First-principles data

r2SCAN meta-GGA predicts that NaGa(SeO3)2 [Pnma] has a cell volume of 519.6 Å³ and a number of atoms in the cell of 40.